First-principles data

At the PET-OMat-S (machine-learned potential) level, orthorhombic VNbO4 (#65) shows a conventional cell volume of 139.5 Å³, a number of atoms in the cell of 12 and a volume per atom of 11.62 Å³.